Calculated properties

## Ga2AgS3Br [#8]
PET-MAD-S 1.6 (machine-learned potential) results
remark: without LO-TO splitting
highest-frequency Γ mode without LO–TO splitting: 361 cm⁻¹

## Na2HgO2 [I4/mmm], at 600 K
r2SCAN meta-GGA results
force from third-order IFCs as % of that from second-order IFCs at classical thermal displacements: 28
four-phonon scattering as a percentage of all scattering of heat-carrying phonons: 24
coherences' conductivity κC as a percentage of total lattice thermal conductivity: 9

## VMn3I8 [#166]
r2SCAN+U+rVV10 results
abs(CQ) for V: 0.173 MHz
highest nuclear quadrupole resonance frequency of vanadium: 0.037 MHz

## Sc2CaSe4 [#10], at 300 K
r2SCAN+rVV10 results
phononic part of the thermal conductivity for heat flow along the crystallographic a axis: 6.3 W m⁻¹ K⁻¹
lattice contribution to the b-axis thermal conductivity: 7.8 W m⁻¹ K⁻¹
κL,c: 4.2 W m⁻¹ K⁻¹

## P4/nmm ZrSiSe(001) on Pnma SrCO3(101)
r2SCAN+rVV10 with HSE06 band edges results
remark: this method failed a lab check: a barrier's change between two metals on one substrate
n-type Schottky barrier: 4.27 eV
p-type Schottky barrier: 2.13 eV

## Ag2BaSiTeS3 [#8]
r2SCAN+rVV10 results
mean atoms-in-molecules (AIM) basin volume for Ag: 22.3 Å3
mean atoms-in-molecules (AIM) basin volume for Ba: 26.8 Å3
mean atoms-in-molecules (AIM) basin volume for Si: 7.4 Å3
mean atoms-in-molecules (AIM) basin volume for Te: 35.8 Å3
mean atoms-in-molecules (AIM) basin volume for S: 27.9 Å3

## KSbPo2 [#15]
r2SCAN+rVV10 results
per-atom electron population of the occupied Po(6p) states: 4.5
DOS-weighted average of E − E_VBM over occupied Po 6p states: -1.55 eV

## CeTl2As2O6 [#12]
r2SCAN+rVV10 results
mh at 6° to the (001) plane normal: 0.53 m_0
b-axis hole mass mh,b: 1.1 m_0
m* of holes at 6° from the a-axis: 2.7 m_0

## WNa5O6 [#12]
HSE06 hybrid DFT results
largest unsigned sphere-projected magnetic moment among oxygen sites: 0.27 μB

## NbCuO3 [#14], at 300 K
r2SCAN meta-GGA results
frequency at 50% cumulative lattice thermal conductivity for 100 nm grains: 126 cm⁻¹
frequency at 90% cumulative lattice thermal conductivity for 100 nm grains: 285 cm⁻¹

## AcPdScTe3 [P21/m]
r2SCAN+rVV10 results
NN Pd–Te separation: 2.70 angstrom
NN Sc–Te separation: 2.81 angstrom
NN Ac–Te separation: 3.29 angstrom

## FeSeO4 (iron(II) selenate) [#31]
r2SCAN+U results
formation energy per atom: -1.1 eV per atom

## Cr4Mo [#87]
r2SCAN meta-GGA results
formation energy per atom: 0.1 eV per atom

## ordered Hg0.8Zn0.2Se0.4Te0.6 [#44], +4.5% shear strain between [001] and [010]
DFT (PBEsol) results
lowest Γ-point phonon frequency excluding acoustic modes (imaginary reported as negative): 15.17 cm⁻¹

## Cs2MnS2 [Ibam]
HSE06 hybrid DFT results
formation energy per atom: -1.3 eV per atom

## ZnGa2S4 (zinc thiogallate) [#111]
r2SCAN meta-GGA results
electron polaron coupling constant α: 0.628
stabilisation energy of the electron polaron: 24 meV
electron effective mass including polaronic renormalisation: 0.26 m_0
Fröhlich polaron coupling constant for holes: 1.34
hole polaron binding energy: 52 meV
m* (hole polaron): 1.0 m_0